orthorhombic YFe4B2 (Cmmm); r2SCAN; net magnetic moment: 1.2 μB/atom
tetragonal Sc2TaFe (P4mm); r2SCAN; net magnetic moment: 0.4 μB/atom
monoclinic Sr4CuO5 (C2/m); r2SCAN; net magnetic moment: 0.0 μB/atom
monoclinic Na4Ni5(PO4)2(P2O7)2 (P2_1/c); r2SCAN+U; net magnetic moment: 0.1 μB/atom
tetragonal Cu2MnGeS4 (I-42m); r2SCAN; net magnetic moment: 0.0 μB/atom
tetragonal Sr2La2MgMnO8 (P4/mmm); r2SCAN+U; net magnetic moment: 0.0 μB/atom
Sr6Bi3O (Cmc21); r2SCAN+rVV10; net magnetic moment: 0.0 μB/atom
hexagonal NdCuSi (P6_3/mmc); r2SCAN; net magnetic moment: 1.0 μB/atom
rhombohedral LaFeO3 (R-3c); HSEsol; net magnetic moment: 1.0 μB/atom; vs observed: LaFeO3 (orthorhombic perovskite, Pnma): saturation moment per atom = 0.0088 μB (single crystal, in a saturating field, weak ferromagnetic moment of canted antiferromagnet)
tetragonal Ni17BeGe6 (P4/nmm); r2SCAN; net magnetic moment: 0.0 μB/atom
TaS2 (R-3m); r2SCAN+rVV10; net magnetic moment: 0.0 μB/atom
triclinic KMn8O16 (P-1); r2SCAN+U; net magnetic moment: 0.5 μB/atom